Calculated properties

ZrNb in No. 74 by MACE-MPA-0 (machine-learned potential) (remark: doubtful: it relaxed to a cell whose proportions differ from the given one's by over 8%) => unit-cell volume 162.8 Å³, number of atoms in the cell 8
Sc4Ir2Cu in No. 166 by DFT-LDA => unit-cell volume (hexagonal axes, 21 atoms) 368.4 Å³
Sc3Al2N5 in C2/m by DFT (PBE) => unit-cell volume 207.9 Å³, number of formula units Z 2
WNi2Pt2 in No. 12 by BEEF-vdW => unit-cell volume 138.9 Å³, number of formula units Z 2
Zn3Ge2 in No. 127 by r2SCAN meta-GGA => unit-cell volume (10 atoms) 174.0 Å³, volume per atom 17.40 Å³
CsAgSe in I4/m by HSE06 hybrid DFT => unit-cell volume (Z = 8) 1107 Å³
α-Ta2C in P-3m1 by DFT (PBEsol) => unit-cell volume (3 atoms) 40.92 Å³
HgCd3O4 in Pmmm by PET-OMat-S (machine-learned potential) => unit-cell volume 112.3 Å³, number of formula units Z 1
monoclinic Bi3FeMo2O12 by BLYP => unit-cell volume (Z = 4) 1081 Å³, volume per atom 15.02 Å³
MnP-type WP by DFT-LDA => unit-cell volume (8 atoms) 112.6 Å³
NaCuHgSnS4 in No. 82 by AM05 => unit-cell volume (16 atoms) 380.5 Å³
Sc4IrNi2Zn in No. 166 by MACE-MPA-0 (machine-learned potential) => unit-cell volume (hexagonal axes, Z = 3) 405.8 Å³